We ran r2SCAN+U shifted to the HSE06 gap on Er$_2$Mn$_2$O$_7$ pyrochlore and found that its α at 589 nm (direct transitions only) is 0.00 per μm and its ideal solar cell efficiency for a 0.5 μm thick absorber with direct absorption only is 7.6 %.
When CaIrF$_6$ (calcium iridium fluoride) (Fm$\bar{3}$m) is calculated with r2SCAN shifted to the HSE06 gap, the α at 589 nm (direct transitions only) is 0.15 per μm and the ideal solar cell efficiency for a 0.5 μm thick absorber with direct absorption only is 2.4 %.
When Rb2AgFeCl6 (Fm-3m) is calculated with r2SCAN+U+rVV10 shifted to the HSE06 gap, the α at 589 nm (direct transitions only) is 0.00 per μm and the ideal solar cell efficiency for a 0.5 μm thick absorber with direct absorption only is 10.7 %.
When La$_2$Pt$_2$O$_7$ (lanthanum platinum oxide) (Fd$\bar{3}$m) is calculated with r2SCAN shifted to the HSE06 gap, the α at 589 nm (direct transitions only) is 0.00 per μm and the ideal solar cell efficiency for a 0.5 μm thick absorber with direct absorption only is 3.8 %.